YFe3Ge2 (P6_3/mmc) | r²SCAN | volume-normalised absorption cross-section of a small spherical particle in water over 400–700 nm 20 μm²/μm³ | volume-normalised absorption cross-section of a small spherical particle in water over 700–1350 nm 6.1 μm²/μm³
MoSb (P4/nmm) | r²SCAN+rVV10 | volume-normalised absorption cross-section of a small spherical particle in water over 400–700 nm 8.2 μm²/μm³ | volume-normalised absorption cross-section of a small spherical particle in water over 700–1350 nm 2.5 μm²/μm³